| formula | symmetry | case | theory | remark | result |
|---|---|---|---|---|---|
| AuHfNZr2 | P4/mmm | - | DFT (r2SCAN) | - | reflectance (450 nm) 55 %; reflectance (550 nm) 53 %; reflectance (633 nm) 51 %; reflectance (650 nm) 50 % |
| NiRuSe4 | P2_1/c | - | r2SCAN shifted to the HSE06 gap | - | calculated onset above band gap 0.27 eV; onset of direct absorption at 10 per μm 1.72 eV; direct absorption at 589 nm 23 per μm; efficiency of an ideal solar cell 0.5 μm thick by direct absorption 21.0 % |
| CaRh2Cu4 | I4/mmm | - | DFT (r2SCAN) | - | magnetisation 0.13 T; spin polarisation at Fermi level -4 % |
| Ca4CuIn3 | P4/mmm | - | DFT (r2SCAN) | - | permittivity at 633 nm (ε1) -7.9; permittivity at 633 nm (ε2) 9.0 |
| Ti3MoN4 | Pm-3m | - | DFT (r2SCAN) | - | mean Bader charge (Ti) 1.82 e; mean Bader charge (Mo) 1.64 e; mean Bader charge (N) -1.78 e |
| Ni2O6SrTe | R3 | at 600 K | r2SCAN+U | - | lattice thermal conductivity (a) 2.5 W/(m K); lattice thermal conductivity (b) 2.5 W/(m K); lattice thermal conductivity (c) 2.4 W/(m K) |
| Si26Al5.3Sr4.3O64.3 glass | - | - | r2SCAN+rVV10 | a learned potential made the glass; this method failed its lab check; its conductivities tend to be low | Allen-Feldman thermal conductivity at 300 K 0.887 W/(m K); thermal diffusivity at 300 K 0.484 mm²/s |
| La2GaSbO7 | Imma | at 300 K | DFT (r2SCAN) | - | lattice thermal conductivity within one 100 nm grain (a) 2.5 W/(m K); lattice thermal conductivity within one 100 nm grain (b) 2.9 W/(m K); lattice thermal conductivity within one 100 nm grain (c) 2.3 W/(m K) |
| In2Mg3Rh2 | R-3m | - | DFT (r2SCAN) | - | reflectance (450 nm) 46 %; reflectance (550 nm) 49 %; reflectance (633 nm) 52 %; reflectance (650 nm) 52 % |
| KNb13O33 | C2/m | - | r2SCAN shifted to the HSE06 gap | - | refractive index at long wavelengths 2.15; electronic permittivity 4.62; refractive index at 589 nm 2.23; birefringence at long wavelengths 0.075; birefringence at 589 nm 0.088; Abbe number 21 |
| Y3GeOS | P21/m | - | DFT (r2SCAN) | - | reflectance (450 nm) 33 %; reflectance (550 nm) 34 %; reflectance (633 nm) 35 %; reflectance (650 nm) 34 % |
| YMo6Se8 | R-3 | Br substituting for Se (next to 3 Mo and 1 Y), 1 in 16 | vdW-DF3-opt2 | - | density of states within about 0.4 eV of the Fermi level 0.277 states/eV per atom |
| HfO4Ti | P2/c | - | DFT (r2SCAN) | - | quadrupole coupling size (Ti) 37.9 MHz; highest NQR line (Ti) 8.07 MHz |
| CsSe5SiTa | P-1 | - | r2SCAN+rVV10 | - | field gradient Vzz (Cs) 4.21 ×10²¹ V/m²; field gradient's asymmetry (Cs) 0.55; quadrupole coupling size (Cs) 0.349 MHz; highest NQR line (Cs) 0.072 MHz; field gradient Vzz (Ta) 7.93 ×10²¹ V/m²; field gradient's asymmetry (Ta) 0.44 |
| CaFr2H4 | I4/mmm | at 300 K | DFT (r2SCAN) | - | median free path (heat carriers) 31 nm; median speed (heat carriers) 1.4 km/s; median lifetime (heat carriers) 28 ps |
| BiPd2Pt | P4/mmm | - | DFT (r2SCAN) | - | interband ε2 (0.5 eV) 27; interband ε2 (0.75 eV) 19; interband ε2 (1 eV) 23; interband ε2 (1.25 eV) 17; interband ε2 (1.5 eV) 19; interband ε2 (2 eV) 46 |
| RuS2 | Pnnm | - | DFT (r2SCAN) | - | mean electron effective mass 0.51 m_e |
| tetragonal BFe3 | I-4 | (101) surface | DFT (r2SCAN) | - | surface energy 2.61 J/m2 |
| hexagonal C(0001)/cubic ZrO2(111) | - | - | r2SCAN+rVV10 with HSE06 band edges | this method failed a lab check: a barrier's change between two metals on one substrate | electron barrier 1.42 eV; hole barrier 3.57 eV |
| BiLa2Te | I4_1/amd | - | r2SCAN+rVV10 | - | least plasma energy over polarisations 3.68 eV; ratio of the second-greatest to the greatest of the three principal plasma energies 1; share of sunlight that a flat surface absorbs 62 %; transmittance of daylight through a film 10 nm thick 47 %; plasmonic quality −ε1/ε2 at 1064 nm 0.00; reflectance at 1064 nm 15 % |
| BrClILi3 | Cc | -0.75% biaxial strain in the (100) plane | DFT (r2SCAN) | - | energy relative to the unstrained cell 0.352 meV/atom; mean in-plane stress, positive in tension -0.296 GPa |
| HfMn4Al8 | I4/mmm | - | DFT (r2SCAN) | - | unscreened plasma energy of free electrons 3.48 eV; least unscreened plasma energy over polarisations 3.08 eV; lowest plasmon 18.03 eV; plasmonic quality −ε1/ε2 at 633 nm 0.07; sunlight absorbed by an opaque piece 43 %; daylight through a 10 nm film 29 % |
| La5Li3O12Sr3 | Pm | (11-1) surface | DFT (r2SCAN) | - | surface energy 0.97 J/m2 |
| Cl8Fe7O18Sb10 | P-1 | - | r2SCAN+U+rVV10 | - | exfoliation energy 19.7 meV/Å²; exfoliation energy 47 meV/atom; layer ionisation energy 5.32 eV; layer electron affinity 3.29 eV |